Calculated properties

| crystal | symmetry | method | density-of-states mass of the electrons [mₑ] | electron mass in the lightest direction [mₑ] | electron mass in the heaviest direction [mₑ] | electrons' distance to the next band at their edge [eV] | density-of-states mass of the holes [mₑ] | hole mass in the lightest direction [mₑ] | experiment |
|---|---|---|---|---|---|---|---|---|---|
| CdIn2Se4 | I-42m | r²SCAN+rVV10 | 0.14 | 0.14 | 0.16 | 1.80 | 1.67 | 0.58 | CdIn2Se4 (α, P-42m): electron mass = 0.15 m_e (300 K, thermoelectric power) |
| cesium manganese arsenide CsMn4As3 | P4/mmm, no. 123 | r²SCAN+rVV10 | 2.10 | 1.10 | 2.22 | 0.81 | 2.67 | 0.60 | - |